Calculations on rhombohedral Cs2RbNp3O12 in R-3m, No. 166 with DFT (r2SCAN) yield a shortest Np–O bond length of 1.81 Å, a shortest Rb–O bond length of 2.99 Å and a shortest Cs–O bond length of 3.11 Å.
With DFT (r2SCAN), we obtain for monoclinic Pd5Se2 in C2/c, No. 15 a shortest Pd–Se bond length of 2.46 Å.
Calculations on rhombohedral Rb3NaU3S8 in R-3m, No. 166 with r²SCAN+rVV10 yield a shortest U–S bond length of 2.69 Å, a shortest Na–S bond length of 2.89 Å and a shortest Rb–S bond length of 3.29 Å.
Calculations on antifluorite Li2S in Fm-3m with DFT (r2SCAN) yield a shortest Li–S bond length of 2.46 Å.
With r²SCAN+rVV10, we obtain for rhombohedral Sc2SbTe in R3m, No. 160 a shortest Sc–Sb bond length of 2.85 Å and a shortest Sc–Te bond length of 2.99 Å.
With DFT (r2SCAN), we obtain for triclinic LiNp4O12 in P-1, No. 2 a shortest Np–O bond length of 1.86 Å and a shortest Li–O bond length of 2.10 Å.
Calculations on triclinic V2O3F3 in P1, No. 1 with r²SCAN+U yield a shortest V–O bond length of 1.62 Å and a shortest V–F bond length of 1.84 Å.
Calculations on rhombohedral AgH3F4 in R-3c, No. 167 with DFT (r2SCAN) yield a shortest H–F bond length of 0.99 Å and a shortest Ag–F bond length of 2.52 Å.
Calculations on tetragonal Sc2Mg2Rh in I4/mmm, No. 139 with DFT (r2SCAN) yield a shortest Sc–Rh bond length of 2.78 Å and a minimum Mg–Mg interatomic distance of 3.10 Å.
With DFT (r2SCAN), we obtain for tetragonal LaNiRhAl2 in P4/nmm, No. 129 a shortest Ni–Al bond length of 2.46 Å, a shortest Rh–Al bond length of 2.47 Å and a shortest La–Rh bond length of 3.23 Å.
Calculations on orthorhombic PbCd2O4 in Pbam, No. 55 with DFT (r2SCAN) yield a shortest Pb–O bond length of 2.15 Å and a shortest Cd–O bond length of 2.27 Å.
With DFT (r2SCAN), we obtain for monoclinic LaAu(CO3)2 in C2/c, No. 15 a shortest C–O bond length of 1.25 Å, a shortest Au–O bond length of 2.02 Å and a shortest La–O bond length of 2.40 Å.